First-principles data

Compound & Symmetry & Theory & Result \\
\hline
TaNiB & Pnma & DFT-r2SCAN & zz component of the Ta electric-field-gradient tensor in its principal axis system -9.44 ×10²¹ V/m²; Ta-site field-gradient asymmetry parameter 0.05; size of the Ta NMR quadrupolar coupling C$_Q$ 724 MHz; frequency of the uppermost Ta NQR line 155 MHz; zz component of the Ni electric-field-gradient tensor in its principal axis system 2.71 ×10²¹ V/m²; Ni-site field-gradient asymmetry parameter 0.04 \\
TiPd$_2$CuAu & P2$_1$/m, no. 11 & DFT-r2SCAN & zz component of the Ti electric-field-gradient tensor in its principal axis system 1.23 ×10²¹ V/m²; Ti-site field-gradient asymmetry parameter 0.76; size of the Ti NMR quadrupolar coupling C$_Q$ 7.32 MHz; frequency of the uppermost Ti NQR line 1.47 MHz; zz component of the Cu electric-field-gradient tensor in its principal axis system -1.66 ×10²¹ V/m²; Cu-site field-gradient asymmetry parameter 0.30 \\
CsTl$_2$Zn$_2$Cl$_7$ & R32, no. 155 & r2SCAN+rVV10 & zz component of the Cs electric-field-gradient tensor in its principal axis system -9.46 ×10²¹ V/m²; Cs-site field-gradient asymmetry parameter 0.00; size of the Cs NMR quadrupolar coupling C$_Q$ 0.784 MHz; frequency of the uppermost Cs NQR line 0.168 MHz; zz component of the Tl electric-field-gradient tensor in its principal axis system -12.9 ×10²¹ V/m²; Tl-site field-gradient asymmetry parameter 0.00 \\
LuAsSe & Pnma & DFT-r2SCAN & zz component of the Lu electric-field-gradient tensor in its principal axis system 4.72 ×10²¹ V/m²; Lu-site field-gradient asymmetry parameter 0.23; size of the Lu NMR quadrupolar coupling C$_Q$ 399 MHz; frequency of the uppermost Lu NQR line 85.0 MHz; zz component of the As electric-field-gradient tensor in its principal axis system -31.5 ×10²¹ V/m²; As-site field-gradient asymmetry parameter 0.17 \\
Ti$_3$Ir$_2$CuGaAl$_2$ & Amm2, no. 38 & DFT-r2SCAN & zz component of the Cu electric-field-gradient tensor in its principal axis system 2.17 ×10²¹ V/m²; Cu-site field-gradient asymmetry parameter 0.35; size of the Cu NMR quadrupolar coupling C$_Q$ 11.6 MHz; frequency of the uppermost Cu NQR line 5.90 MHz; zz component of the Ga electric-field-gradient tensor in its principal axis system 5.99 ×10²¹ V/m²; Ga-site field-gradient asymmetry parameter 0.59 \\
CaCu$_8$Zn$_3$ & P3m1, no. 156 & DFT-r2SCAN & zz component of the Ca electric-field-gradient tensor in its principal axis system -1.32 ×10²¹ V/m²; Ca-site field-gradient asymmetry parameter 0.00; size of the Ca NMR quadrupolar coupling C$_Q$ 1.30 MHz; frequency of the uppermost Ca NQR line 0.278 MHz \\
La2PdGe3 & Imm2 & DFT-r2SCAN & zz component of the Pd electric-field-gradient tensor in its principal axis system 14.6 ×10²¹ V/m²; Pd-site field-gradient asymmetry parameter 0.27; size of the Pd NMR quadrupolar coupling C$_Q$ 234 MHz; frequency of the uppermost Pd NQR line 69.1 MHz \\
BaMnCl$_5$ & Cc, no. 9 & r2SCAN+U+rVV10 & zz component of the Ba electric-field-gradient tensor in its principal axis system 4.00 ×10²¹ V/m²; Ba-site field-gradient asymmetry parameter 0.15; size of the Ba NMR quadrupolar coupling C$_Q$ 22.8 MHz; frequency of the uppermost Ba NQR line 11.5 MHz; zz component of the Mn electric-field-gradient tensor in its principal axis system 1.18 ×10²¹ V/m²; Mn-site field-gradient asymmetry parameter 0.74 \\